hexagonal C2GaTiV2(20-21) surface (P63/mmc) | DFT (r2SCAN) | surface energy 2.23 J/m²
Ca2TiReO6 (P21/c), (211) surface | DFT (r2SCAN) | surface energy 1.44 J/m²
monoclinic P5Y(10-1) surface (P21/m) | DFT (r2SCAN) | surface energy 0.79 J/m²
tetragonal BiInPt2Ti2(110) surface (I-42d), 4.4 Å thick film | DFT (r2SCAN) | surface energy 1.41 J/m²